First-principles data

Ba3Sc2Sb4 (C2/m), 121Sb Mössbauer spectrum
functional: r2SCAN+rVV10
mean IS (vs. InSb): 1.01 mm/s

Sr2MgIr3Sb4 (P-4m2), 121Sb Mössbauer spectrum
functional: r2SCAN meta-GGA
mean IS (vs. InSb): 1.85 mm/s

Mn3Cr3Sb2O16 (Cm, monoclinic), 121Sb nuclear gamma resonance (NGR) spectrum
functional: r2SCAN meta-GGA
mean IS (vs. InSb): 7.38 mm/s

La2NiCu3Sb4 (P-4m2, tetragonal), 121Sb nuclear gamma resonance (NGR) spectrum
functional: r2SCAN meta-GGA
mean IS (vs. InSb): 0.63 mm/s

Ca2Cd2Sb3 (C2/m, monoclinic), 121Sb nuclear gamma resonance (NGR) spectrum
functional: r2SCAN+rVV10
mean IS (vs. InSb): 0.63 mm/s